Simulation summary

R-Nb2O5 (C2/m), interstitial Li | hybrid DFT (HSE06) | (0/+) charge transition level above the VBM 3.79 eV | (0/+) charge transition level below the CBM 0.02 eV
CaZn2As2 (P-3m1), Zn vacancy | r2SCAN with HSE06 band edges | (-/0) charge transition level above the VBM 0.01 eV | (-/0) charge transition level below the CBM 1.27 eV | (2-/-) charge transition level above the VBM 0.06 eV | (2-/-) charge transition level below the CBM 1.22 eV
trigonal CaCu2S2 (P-3m1), Cu-site vacancy (V(Cu)) | r2SCAN with HSE06 band edges | (-/0) charge transition level above the VBM 0.07 eV | (-/0) charge transition level below the CBM 2.35 eV
monoclinic rhodium diantimonide (P2_1/c), O-on-Sb substitution (O(Sb)), on the 4e position, fractional coordinates 0.16, 0.14, 0.83 | hybrid DFT (HSE06) | (-/0) charge transition level above the VBM 0.00 eV | (-/0) charge transition level below the CBM 0.12 eV
orthorhombic HfSnS3 (Pnma), Sb-on-Sn substitution (Sb(Sn)) | r2SCAN+rVV10 with HSE06 band edges (remark: further charges may be stable) | (-/+) charge transition level above the VBM 1.56 eV | (-/+) charge transition level below the CBM 0.11 eV
tetragonal AgZn2GaSe4 (I-42m), Zn-site vacancy (V(Zn)) | hybrid DFT (HSE06) | (0/2+) charge transition level above the VBM 0.21 eV | (0/2+) charge transition level below the CBM 1.63 eV
ferroelectric orthorhombic hafnium dioxide, Ag-on-Hf substitution (Ag(Hf)) | r2SCAN with HSE06 band edges | (3-/2-) charge transition level above the VBM 3.01 eV | (3-/2-) charge transition level below the CBM 3.07 eV
orthorhombic MgTe2O5 (Pbcn), Mg-on-Te antisite defect (Mg(Te)) | DD-RSH-CAM | (2-/-) charge transition level above the VBM 1.69 eV | (2-/-) charge transition level below the CBM 2.56 eV
orthorhombic CdZnO2 (Pna2_1), O-site vacancy (V(O)), Wyck. 4a, frac. coords. 0.06 0.61 0.36 | DD-RSH-CAM (remark: further charges may be stable) | (0/2+) charge transition level above the VBM 1.99 eV | (0/2+) charge transition level below the CBM 0.47 eV
half-Heusler ScNiBi, Sn-on-Bi substitution (Sn(Bi)) | r2SCAN with HSE06 band edges (remark: Its formation energy is below zero at every Fermi level, so either the crystal takes up this defect in bulk, or a competing phase that would limit it isn't listed) | (-/0) charge transition level above the VBM 0.01 eV | (-/0) charge transition level below the CBM 0.25 eV
SbAsTeSe2 (R3m), F on Se's site, site 3a at 0 0 0.39 | hybrid DFT (HSE06) | (0/+) charge transition level above the VBM 0.48 eV | (0/+) charge transition level below the CBM 0.00 eV
rhombohedral LuBi(BO3)2 (R-3), Ni-on-Lu substitution (Ni(Lu)) | hybrid DFT (HSE06) | (0/+) charge transition level above the VBM 0.09 eV | (0/+) charge transition level below the CBM 5.16 eV | (-/0) charge transition level above the VBM 0.58 eV | (-/0) charge transition level below the CBM 4.67 eV | (3-/-) charge transition level above the VBM 4.41 eV | (3-/-) charge transition level below the CBM 0.84 eV
CuAu-ordered Ga2SbAs, C-on-As substitution (C(As)) | hybrid DFT (HSE06) | (-/0) charge transition level above the VBM 0.02 eV | (-/0) charge transition level below the CBM 0.64 eV
CsBF4 (Pnma), interstitial F | r2SCAN with HSE06 band edges | (0/+) charge transition level above the VBM 0.84 eV | (0/+) charge transition level below the CBM 9.19 eV | (-/0) charge transition level above the VBM 3.71 eV | (-/0) charge transition level below the CBM 6.33 eV
m-zirconium oxide, H–Ca defect pair (H(i)–Ca(Zr)) | PBE0 | (3-/-) charge transition level above the VBM 4.85 eV
hafnium zirconate (Pc), Y–Ti defect pair (Y(Zr)–Ti(Hf)), ordered arrangement of the alloy atoms | hybrid DFT (HSE06) (remark: the host may rearrange around Ti_Hf–Y_Zr(+1)) | (0/+) charge transition level above the VBM 0.62 eV | (0/+) charge transition level below the CBM 4.96 eV
Ga(IO3)3 (P63), Ga vacancy | hybrid DFT (HSE06) (remark: further charges may be stable) | (0/+) charge transition level above the VBM 2.20 eV | (0/+) charge transition level below the CBM 2.71 eV | (3-/0) charge transition level above the VBM 2.60 eV | (3-/0) charge transition level below the CBM 2.31 eV
cubic tungsten dinitride (Fd-3m), S-on-N substitution (S(N)) | hybrid DFT (HSE06) (remark: further charges may be stable) | (0/+) charge transition level above the VBM 1.38 eV | (0/+) charge transition level below the CBM 0.00 eV
BiTeI (P21/m), Te on I's site | r2SCAN+rVV10 with HSE06 band edges (remark: further charges may be stable) | (-/0) charge transition level above the VBM 0.23 eV | (-/0) charge transition level below the CBM 1.50 eV
alpha-gallium(III) fluoride, Mg-on-Ga substitution (Mg(Ga)) | r2SCAN with HSE06 band edges (remark: further charges may be stable) | (-/0) charge transition level above the VBM 3.03 eV | (-/0) charge transition level below the CBM 4.72 eV
monoclinic Cs3Al2Sb3 (P2_1/m), Al-site vacancy (V(Al)) | hybrid DFT (HSE06) | (-/+) charge transition level above the VBM 0.58 eV | (-/+) charge transition level below the CBM 0.67 eV
monoclinic Cu2In2SeS3 (C2), N-on-S substitution (N(S)), site 2b, x/a = 0, y/b = 0.21, z/c = 0.5 | DD-RSH-CAM | (-/0) charge transition level above the VBM 1.25 eV | (-/0) charge transition level below the CBM 0.25 eV
monoclinic Cu2HgIn2S5 (Cm), N-on-S substitution (N(S)), Wyck. 2a, frac. coords. 0.29 0 0.53 | hybrid DFT (HSE06) | (-/0) charge transition level above the VBM 0.03 eV | (-/0) charge transition level below the CBM 0.72 eV
2H-tungsten(IV) selenide, O–Cl defect pair (O(Se)–Cl(Se)) | DFT (r2SCAN) | (0/+) charge transition level above the VBM 0.96 eV
tetragonal AgCuAl2Se4 (I-42m), interstitial H (H(i)) | r2SCAN with HSE06 band edges | (-/+) charge transition level above the VBM 0.83 eV | (-/+) charge transition level below the CBM 0.91 eV
tetragonal KLi2AsSe4 (I-42m), Se-site vacancy (V(Se)) | r2SCAN+rVV10 with HSE06 band edges (remark: further charges may be stable) | (0/+) charge transition level above the VBM 0.35 eV | (0/+) charge transition level below the CBM 1.44 eV
hexagonal Al3BC3 (P6_3cm), C-site vacancy (V(C)), Wyckoff site 6c, atomic coordinates 0.33, 0, 0.02 | DD-RSH-CAM (remark: further charges may be stable) | (+/2+) charge transition level above the VBM 1.51 eV | (+/2+) charge transition level below the CBM 1.41 eV | (0/+) charge transition level above the VBM 1.94 eV | (0/+) charge transition level below the CBM 0.98 eV | (-/0) charge transition level above the VBM 2.69 eV | (-/0) charge transition level below the CBM 0.22 eV
hexagonal Na6MgS4 (P6_3mc), Na-site vacancy (V(Na)), Wyckoff site 6c, atomic coordinates 0.47, 0.53, 0.33 | r2SCAN with HSE06 band edges (remark: further charges may be stable) | (-/0) charge transition level above the VBM 1.09 eV | (-/0) charge transition level below the CBM 2.47 eV
orthorhombic diyttrium triselenide (Fddd), Zr-on-Y substitution (Zr(Y)), Wyckoff site 16g, x = 0.12, y = 0.12, z = 0.04 | hybrid DFT (HSE06) (remark: further charges may be stable) | (0/+) charge transition level above the VBM 1.90 eV | (0/+) charge transition level below the CBM 0.17 eV
beta-Si3N4 (P63/m), Ge on Si's site next to P on Si's site | PBE0 (remark: Ge_Si–P_Si(-3) has rearranged away from the named sites; some electrons of Ge_Si–P_Si(-3) may be the host's own) | (3-/-) charge transition level above the VBM 5.41 eV
orthorhombic monocalcium gallate (Pna2_1), Ga self-interstitial (Ga(i)) | r2SCAN with HSE06 band edges | (0/+) charge transition level above the VBM 4.83 eV | (0/+) charge transition level below the CBM 0.04 eV
cubic Ga7AlP8 (F-43m), P-on-Al antisite defect (P(Al)) | r2SCAN with HSE06 band edges | (+/2+) charge transition level above the VBM 1.01 eV | (+/2+) charge transition level below the CBM 1.26 eV | (0/+) charge transition level above the VBM 1.34 eV | (0/+) charge transition level below the CBM 0.93 eV | (-/0) charge transition level above the VBM 1.97 eV | (-/0) charge transition level below the CBM 0.30 eV